1. Sc2HfZn8 (C2/m): DFT (r2SCAN) DOS(EF) 0.43 per eV per atom